Simulation summary

β-V4As3 by r2SCAN -> V 3d contribution to N(EF) in states per eV per V atom 0.64, As 4s contribution to N(EF) in states per eV per As atom 0.005, As 4p contribution to N(EF) in states per eV per As atom 0.089
CrWO4 (space group Pc) by r2SCAN+U shifted to the HSE06 gap -> theoretical absorption onset energy minus bandgap 0.33 eV, direct absorption edge (α = 10 μm⁻¹) 1.36 eV, α_direct at λ = 589 nm 6.5 per μm, theoretical maximum power conversion efficiency of a 0.5 μm thick solar cell from direct absorption 18.8 %
body-centered cubic Nb (110)/hexagonal BaAgP (11-20) by r2SCAN+rVV10 -> minimum interfacial distance 2.54 Å, dipole-induced potential shift at the interface 1.87 eV
HfTa2Al2 (space group P4/mbm) by r2SCAN -> free-carrier plasma frequency 4.25 eV, √⟨v_F²⟩ 5.07 ×10⁵ m/s, resistivity–mean free path product (ρλ) 14.2 ×10⁻¹⁶ Ω m², minimum unscreened plasma frequency 2.49 eV, highest plasma frequency ωp in any direction 6.47 eV, product of resistivity and electron mean free path along the most favourable axis 6.26 ×10⁻¹⁶ Ω m²
LaYCuAg (space group F-43m) by r2SCAN -> R at λ = 450 nm 47 %, R at λ = 550 nm 34 %, R at λ = 633 nm 56 %, R at λ = 650 nm 56 %
La4NiIr3 (space group Pmm2) by r2SCAN -> avg. Im ε_inter for λ from 800 to 2500 nm 32
1T-hafnium diselenide by r2SCAN+rVV10 -> volume 25.2 Å³/atom
Na2RaFeV2O8 (space group C2/m) by r2SCAN+U -> NN V–O separation 1.69 Å, NN Fe–O separation 2.08 Å, NN Na–O separation 2.36 Å, NN Ra–O separation 2.82 Å